{"formula": "Gd3Ga5O12", "sg": "Ia-3d, #230", "xc": "r2SCAN meta-GGA", "remark": "the magnetic order is undecided", "net moment [μB/atom]": 0.00}
{"formula": "Gd3NpO4Br4", "sg": "Amm2, #38", "xc": "r²SCAN+rVV10 shifted to the HSE06 gap", "onset of direct absorption at 1 per μm [eV]": 3.27, "calculated onset above band gap [eV]": 0.09, "onset of direct absorption at 10 per μm [eV]": 6.30, "direct absorption at 589 nm [per μm]": 0.00, "efficiency of an ideal solar cell 0.5 μm thick by direct absorption [%]": 2.3}